Calculated properties

[r²SCAN] CaBi4Ti4O15 (Cmc21): average Bader volume per Ca atom = 11.2 Å³, average Bader volume per Bi atom = 17.8 Å³, average Bader volume per Ti atom = 7.0 Å³, average Bader volume per O atom = 12.8 Å³
[r²SCAN] cubic CsClO4 (F-43m): D_calc = 3.14 g cm⁻³, formation energy with respect to competing phases = 32 meV atom⁻¹, cohesive energy = 2.96 eV/atom; vs observed: CsClO4 (Pnma): density = 3.317 g/cm³ (277 K)
[r²SCAN] ReTiN3 (Cmcm): magnetic moment per atom = 0.00 Bohr magnetons per atom
[r²SCAN] PdAsO4 (C2/c): main component V_zz of the EFG tensor at As = -5.36 ×10²¹ V/m², As-site field-gradient asymmetry parameter = 0.74, size of the As NMR quadrupolar coupling C_Q = 40.3 MHz, highest As NQR frequency = 21.9 MHz
[GGA-PBEsol] IrRh2Zn (I-4m2): electronic DOS in a window of about ±0.2 eV centered on the Fermi energy = 0.681 states/eV per atom, ⟨v_F⟩ = 3.736 10⁵ m/s, VRH shear modulus G = 115.4 GPa, E_Hill = 302.5 GPa, elastic stiffness coefficient c11 = 374.9 GPa, elastic stiffness coefficient c12 = 216.1 GPa
[r2SCAN+rVV10] C21H14BrClN2 (P-1): m_h at 14° to [100] = 6.5 m0, m_h* at 10° from [1−1−1] = 24 m0, hole effective mass m_h* at 17° from the b* axis = 36 m0
[PBEsol+D4] BrCl (Cmcm) (remark: doubtful: it relaxed to a cell whose proportions differ from the given one's by over 8%): computed E_g^dir = 1.819 eV
[HSE06] HgGe2S2 (R-3m): computed minimum vertical gap between the valence and conduction bands = 0.92 eV, computed band gap with SOC = 0.43 eV, computed minimum direct band gap with spin-orbit coupling = 0.91 eV
[r²SCAN] FeSc2GeSi (C2/m): second-order elastic constant C11 = 195 GPa, second-order elastic constant C12 = 64.0 GPa, second-order elastic constant C13 = 49.4 GPa, second-order elastic constant C22 = 205 GPa, second-order elastic constant C23 = 62.4 GPa, second-order elastic constant C33 = 207 GPa
[r2SCAN+rVV10 with HSE06 band edges] I-42d CuBS2(103) on Pnma Mg2SiO4(100): VBM of CuBS2 relative to Mg2SiO4 = 2.17 eV, CBM of CuBS2 relative to Mg2SiO4 = -1.88 eV
[r²SCAN] PtSe (P42/m): modulus of rigidity (G) = 40.2 GPa, elastic modulus = 109 GPa, Poisson ratio (ν) = 0.36, D_calc = 11.5 g cm⁻³, incompressibility K = 132 GPa, universal anisotropic index = 0.56
[HSE06] rhombohedral BaTiO3 (R3m), Al on Ti's site (remark: further charges may be stable): transition level ε(+/-) measured from the VBM = 0.91 eV, transition level ε(+/-) measured down from the CBM = 3.29 eV